Calculated properties

C-type dysprosium oxide, ruthenium in an interstitial position by HSE06 (remark: further charges may be stable) -> ZPL position for hole capture by a center of charge +1 3.61 eV, Franck–Condon relaxation energy on hole trapping by the +1 charge state 1.55 eV, average phonon energy for hole capture in charge state +1 51 meV, S (Huang–Rhys, lower bound) for h⁺ capture at q = +1 30.0, classical NMP hole-capture barrier (initial charge state +1) 0.69 eV, peak emission energy Eem for hole capture at charge +1 (if radiative) 2.06 eV
hcp indium [P63/mmc] by PBEsol -> ρ 7.399 g/cm^3, average nearest-neighbor distance 3.272 Å, lattice parameter a 3.360 Å, lattice parameter c 5.271 Å, mean In-site bond distance (CN = 12) 3.316 Å; vs lab value: In (distorted ccp, I4/mmm): density = 7.31 g/cm³
LiCdSb [P63mc] by HSE06 -> calculated direct gap Eg,dir 0.672 eV
Cd4Se5TeZn2 [P3m1] by r2SCAN -> lattice parameter a 4.262 Å, lattice parameter c 21.19 Å, ρ 5.494 g/cm^3, average nearest-neighbor distance 2.595 Å, shortest Se nearest-neighbour distance 2.462 Å, largest Se–ligand distance in the first coordination shell 2.656 Å
Fm-3m TiN(100) on P-4m2 AlInAs2(001) [zincblende (100)] by r2SCAN+rVV10 -> closest atomic contact across the interface 2.52 Å, interface dipole -1.40 eV
BF7N2OS2 [P21/m] by DD-r2SCANH -> calculated bandgap energy 10.91 eV
InLu5 [P4/mmm], fixed Y5In cell by r2SCAN -> lowest zone-centre optic mode frequency (negative when imaginary) 42.58 cm^-1
rock salt magnesium oxide, cobalt incorporated on the magnesium sublattice, under the most favorable growth conditions for the defect by r2SCAN with HSE06 band edges -> E_form at the VBM (q = +3) -2.45 eV, E_form at the VBM (q = +2) -2.95 eV, E_form at the VBM (q = +1) -2.13 eV, E_form at the VBM (q = 0) 0.28 eV, E_form at the VBM (q = -1) 5.19 eV
ZrNbSn [I4/mmm], +3% biaxial strain in the (110) plane by LDA -> V/N 21.4 Å^3/atom
Al5AsBi2Se3 [Pmm2] by LDA -> formation energy per atom -0.41 eV atom⁻¹
I4/m Ti5Se4(100) on R3m BaTiO3(11-20) by r2SCAN+rVV10 with HSE06 band edges (remark: this method failed a lab check: a barrier's change between two metals on one substrate) -> electron barrier height 0.216 eV, hole barrier height 3.45 eV
K3LaO7Si2 [P63/mmc] by r2SCAN -> mean Bader basin volume V_Bader of K 20.2 Å3, mean Bader basin volume V_Bader of La 18.2 Å3, mean Bader basin volume V_Bader of Si 2.8 Å3, mean Bader basin volume V_Bader of O 18.0 Å3